DFT results

crystal & space group & functional & formation energy per atom [eV/atom] \\
\hline
Sr3Al2TiO8 & P-3m1 & r²SCAN & -3.26 \\
Tl2GeTe5 & P4/mbm, no. 127 & r2SCAN+rVV10 & -0.19 \\
Ti5Nb2Co2Zn & P4/mbm, no. 127 & r²SCAN & -0.11 \\
Y2Co3Ge5 & Ibam, no. 72 & r²SCAN & -0.53 \\
Tl2MnI5 & P1, no. 1 & r2SCAN+U+rVV10 & -0.59 \\
BaLaCuS3 & P21/m & r²SCAN & -1.97 \\
MgHg2Se3 & P63mc, no. 186 & GGA-PBEsol & -0.53 \\
TiMo2B4 & Immm & r²SCAN & -0.76 \\
Ta3Nb3Ir2 & Pmm2, no. 25 & r²SCAN & -0.52 \\
Ti2NbHg & P4/mmm, no. 123 & r²SCAN & -0.10 \\
calcite-type iron borate & - & LDA & -2.05 \\
W5ReC6 & P-62m, no. 189 & r²SCAN & -0.15 \\